First-principles data

We ran r2SCAN on cobalt phosphoselenide [Pbca] and found that its unit-cell volume (24 atoms) is 352.8 Å³.
We ran r2SCAN+SOC on TaAg<sub>3</sub>S<sub>3</sub>Se [R3m] and found that its cell volume V (hexagonal axes) is 684.9 Å³ and its number of atoms in the cell is 24.
When Zn<sub>2</sub>CdSTe<sub>2</sub> [P3m1] is calculated with SevenNet-0 (machine-learned potential), the cell volume V (Z = 1) is 170.3 Å³ and the volume per atom is 28.39 Å³.
We ran r2SCAN+rVV10 on C17H15N3O4S [P-1] and found that its cell volume is 756.8 Å³ and its number of atoms in the cell is 80.